DFT results

According to r2SCAN, harmonic, AuTi3N in Pm-3m has a ratio of the lowest phonon gap's upper edge to its lower (1 if there is no gap) by r2SCAN of 1.42, a zero-point energy by r2SCAN of 49.8 meV per atom and a vibrational entropy at 298 K by r2SCAN of 135.0 J/(mol K).
At the r2SCAN, harmonic level, In2Ge2O7 in Fd-3m shows a ratio of the lowest phonon gap's upper edge to its lower (1 if there is no gap) by r2SCAN of 1, a zero-point energy by r2SCAN of 71.6 meV per atom and a vibrational entropy at 298 K by r2SCAN of 204 J/(mol K).
At the r2SCAN+rVV10, harmonic level, TaTe4 in P4/ncc shows a ratio of the lowest phonon gap's upper edge to its lower (1 if there is no gap) by r2SCAN of 1, a zero-point energy by r2SCAN of 21.5 meV per atom and a vibrational entropy at 298 K by r2SCAN of 210.0 J/(mol K).
According to r2SCAN, harmonic, BeHgTe2 in I-42d has a ratio of the lowest phonon gap's upper edge to its lower (1 if there is no gap) by r2SCAN of 2.54, a zero-point energy by r2SCAN of 32.2 meV per atom and a vibrational entropy at 298 K by r2SCAN of 159.2 J/(mol K).
According to r2SCAN, harmonic, PbBaSi2O6 in Cmcm has a ratio of the lowest phonon gap's upper edge to its lower (1 if there is no gap) by r2SCAN of 1.06, a zero-point energy by r2SCAN of 77.7 meV per atom and a vibrational entropy at 298 K by r2SCAN of 222 J/(mol K).
According to r2SCAN, harmonic, NiScB2 in Pnma has a ratio of the lowest phonon gap's upper edge to its lower (1 if there is no gap) by r2SCAN of 1.44, a zero-point energy by r2SCAN of 75.3 meV per atom and a vibrational entropy at 298 K by r2SCAN of 65.6 J/(mol K).
According to r2SCAN, harmonic, Pd3BiO6 in Cmmm has a ratio of the lowest phonon gap's upper edge to its lower (1 if there is no gap) by r2SCAN of 1, a zero-point energy by r2SCAN of 60.9 meV per atom and a vibrational entropy at 298 K by r2SCAN of 212 J/(mol K).
At the r2SCAN, harmonic level, ordered IrGa0.5Al0.5 in Fm-3m shows a ratio of the lowest phonon gap's upper edge to its lower (1 if there is no gap) by r2SCAN of 1.08, a zero-point energy by r2SCAN of 34.8 meV per atom and a vibrational entropy at 298 K by r2SCAN of 62.6 J/(mol K).
According to r2SCAN, harmonic, AlZr2C MAX phase in P6_3/mmc (element: Al) has a ratio of the lowest phonon gap's upper edge to its lower (1 if there is no gap) by r2SCAN of 1.15, a zero-point energy by r2SCAN of 52.4 meV per atom, a vibrational entropy at 298 K by r2SCAN of 95.6 J/(mol K), a mean frequency of Al's vibrations by r2SCAN of 184 cm⁻¹, a mean force constant of Al by r2SCAN of 65 N/m and a root-mean-square displacement of Al along one axis at 0 K by r2SCAN of 0.065 Å.
According to r2SCAN, harmonic, Rb2Pb4O7 in P-1 (element: Rb) has a ratio of the lowest phonon gap's upper edge to its lower (1 if there is no gap) by r2SCAN of 1.06, a zero-point energy by r2SCAN of 44.3 meV per atom, a vibrational entropy at 298 K by r2SCAN of 403 J/(mol K), a mean frequency of Rb's vibrations by r2SCAN of 88 cm⁻¹, a mean force constant of Rb by r2SCAN of 44 N/m and a root-mean-square displacement of Rb along one axis at 0 K by r2SCAN of 0.0511 Å.
At the r2SCAN, harmonic level, SrBa2TeO6 in R-3 shows a ratio of the lowest phonon gap's upper edge to its lower (1 if there is no gap) by r2SCAN of 1.04, a zero-point energy by r2SCAN of 55.0 meV per atom and a vibrational entropy at 298 K by r2SCAN of 262 J/(mol K).
At the r2SCAN, harmonic level, BeMo2B in Amm2 (element: Mo) shows a ratio of the lowest phonon gap's upper edge to its lower (1 if there is no gap) by r2SCAN of 1.74, a zero-point energy by r2SCAN of 75.2 meV per atom, a vibrational entropy at 298 K by r2SCAN of 64.8 J/(mol K), a mean frequency of Mo's vibrations by r2SCAN of 217 cm⁻¹, a mean force constant of Mo by r2SCAN of 291 N/m and a root-mean-square displacement of Mo along one axis at 0 K by r2SCAN of 0.0296 Å.
At the r2SCAN, harmonic level, CaScMg7Sn in P4/mmm shows a ratio of the lowest phonon gap's upper edge to its lower (1 if there is no gap) by r2SCAN of 1, a zero-point energy by r2SCAN of 29.9 meV per atom and a vibrational entropy at 298 K by r2SCAN of 339 J/(mol K).
According to harmonic phonons (r2SCAN, with PBEsol+U's Born charges), VCuF5 in C2/c has a ratio of the lowest phonon gap's upper edge to its lower (1 if there is no gap) by r2SCAN of 1, a zero-point energy by r2SCAN of 53.7 meV per atom, a vibrational entropy at 298 K by r2SCAN of 166.6 J/(mol K) and a harmonic heat capacity at 298 K by r2SCAN of 144.9 J/(mol K).
According to r2SCAN, harmonic, MnAu8Sc7S16 in C2/m has a ratio of the lowest phonon gap's upper edge to its lower (1 if there is no gap) by r2SCAN of 1.13, a zero-point energy by r2SCAN of 37.1 meV per atom and a vibrational entropy at 298 K by r2SCAN of 1091 J/(mol K).
According to r2SCAN, harmonic, AlZn3Cu4 in Im-3m has a ratio of the lowest phonon gap's upper edge to its lower (1 if there is no gap) by r2SCAN of 1.23, a zero-point energy by r2SCAN of 30.3 meV per atom and a vibrational entropy at 298 K by r2SCAN of 275.2 J/(mol K).
At the r2SCAN, harmonic level, AgDyO2 in R-3m shows a ratio of the lowest phonon gap's upper edge to its lower (1 if there is no gap) by r2SCAN of 1.27, a zero-point energy by r2SCAN of 50.0 meV per atom and a vibrational entropy at 298 K by r2SCAN of 115.6 J/(mol K).
At the r2SCAN, harmonic level, spinel MgRh2O4 in Fd-3m shows a ratio of the lowest phonon gap's upper edge to its lower (1 if there is no gap) by r2SCAN of 1.12, a zero-point energy by r2SCAN of 74.2 meV per atom and a vibrational entropy at 298 K by r2SCAN of 106.4 J/(mol K).
According to r2SCAN, harmonic, Ba2ZnP2O8 in C2/m has a ratio of the lowest phonon gap's upper edge to its lower (1 if there is no gap) by r2SCAN of 1.1, a zero-point energy by r2SCAN of 78.9 meV per atom and a vibrational entropy at 298 K by r2SCAN of 278 J/(mol K).
According to harmonic phonons (r2SCAN, with PBEsol+U's Born charges), IrCsO4 in I4_1/a has a ratio of the lowest phonon gap's upper edge to its lower (1 if there is no gap) by r2SCAN of 1.7, a zero-point energy by r2SCAN of 51.8 meV per atom, a vibrational entropy at 298 K by r2SCAN of 222.0 J/(mol K) and a harmonic heat capacity at 298 K by r2SCAN of 121.8 J/(mol K).
At the r2SCAN+rVV10, harmonic level, Ti10CuGa2Sb5 in Cm (element: Sb) shows a ratio of the lowest phonon gap's upper edge to its lower (1 if there is no gap) by r2SCAN of 1.05, a zero-point energy by r2SCAN of 35.7 meV per atom, a vibrational entropy at 298 K by r2SCAN of 536 J/(mol K), a mean frequency of Sb's vibrations by r2SCAN of 147 cm⁻¹, a mean force constant of Sb by r2SCAN of 179 N/m and a root-mean-square displacement of Sb along one axis at 0 K by r2SCAN of 0.0331 Å.
At the r2SCAN, harmonic level, Zr2Ge in I4/mcm shows a ratio of the lowest phonon gap's upper edge to its lower (1 if there is no gap) by r2SCAN of 1, a zero-point energy by r2SCAN of 32.0 meV per atom and a vibrational entropy at 298 K by r2SCAN of 93.9 J/(mol K).
According to r2SCAN, harmonic, Al3PdTh in I4mm (element: Al) has a ratio of the lowest phonon gap's upper edge to its lower (1 if there is no gap) by r2SCAN of 1.15, a zero-point energy by r2SCAN of 38.0 meV per atom, a vibrational entropy at 298 K by r2SCAN of 151.0 J/(mol K), a mean frequency of Al's vibrations by r2SCAN of 265 cm⁻¹, a mean force constant of Al by r2SCAN of 120 N/m and a root-mean-square displacement of Al along one axis at 0 K by r2SCAN of 0.0519 Å.
At the r2SCAN+rVV10, harmonic level, ZnCd2Te2Se in Cmc2_1 shows a ratio of the lowest phonon gap's upper edge to its lower (1 if there is no gap) by r2SCAN of 1, a zero-point energy by r2SCAN of 21.8 meV per atom and a vibrational entropy at 298 K by r2SCAN of 263.4 J/(mol K).
At the r2SCAN, harmonic level, Ho2Ge2O7 in Fd-3m (element: Ho) shows a ratio of the lowest phonon gap's upper edge to its lower (1 if there is no gap) by r2SCAN of 1.01, a zero-point energy by r2SCAN of 71.2 meV per atom, a vibrational entropy at 298 K by r2SCAN of 198 J/(mol K), a mean frequency of Ho's vibrations by r2SCAN of 135 cm⁻¹, a mean force constant of Ho by r2SCAN of 253 N/m and a root-mean-square displacement of Ho along one axis at 0 K by r2SCAN of 0.0312 Å.
At the r2SCAN, harmonic level, Zr4RhN2 in I4/mmm shows a ratio of the lowest phonon gap's upper edge to its lower (1 if there is no gap) by r2SCAN of 1.83, a zero-point energy by r2SCAN of 46.0 meV per atom and a vibrational entropy at 298 K by r2SCAN of 189.7 J/(mol K).
At the r2SCAN, harmonic level, Nb3Ba2O9 in P-3m1 shows a ratio of the lowest phonon gap's upper edge to its lower (1 if there is no gap) by r2SCAN of 1, a zero-point energy by r2SCAN of 59.6 meV per atom and a vibrational entropy at 298 K by r2SCAN of 288 J/(mol K).
According to r2SCAN+rVV10, harmonic, Tb4C2N in R-3m (element: C) has a ratio of the lowest phonon gap's upper edge to its lower (1 if there is no gap) by r2SCAN of 1.18, a zero-point energy by r2SCAN of 46.4 meV per atom, a vibrational entropy at 298 K by r2SCAN of 196.0 J/(mol K), a mean frequency of C's vibrations by r2SCAN of 442 cm⁻¹ and a mean force constant of C by r2SCAN of 144 N/m.
At the r2SCAN, harmonic level, MgZn2S3 in Cmc21 shows a ratio of the lowest phonon gap's upper edge to its lower (1 if there is no gap) by r2SCAN of 1.15, a zero-point energy by r2SCAN of 41.7 meV per atom and a vibrational entropy at 298 K by r2SCAN of 168.0 J/(mol K).
At the r2SCAN, harmonic level, PtTi3C in R-3c shows a ratio of the lowest phonon gap's upper edge to its lower (1 if there is no gap) by r2SCAN of 1.09, a zero-point energy by r2SCAN of 53.2 meV per atom and a vibrational entropy at 298 K by r2SCAN of 123.5 J/(mol K).
According to r2SCAN, harmonic, Be3Ru9O4 in P3m1 has a ratio of the lowest phonon gap's upper edge to its lower (1 if there is no gap) by r2SCAN of 1, a zero-point energy by r2SCAN of 68.8 meV per atom and a vibrational entropy at 298 K by r2SCAN of 306 J/(mol K).
At the r2SCAN+rVV10, harmonic level, Ag3VS4 in I-42m shows a ratio of the lowest phonon gap's upper edge to its lower (1 if there is no gap) by r2SCAN of 1.36, a zero-point energy by r2SCAN of 34.2 meV per atom and a vibrational entropy at 298 K by r2SCAN of 316.0 J/(mol K).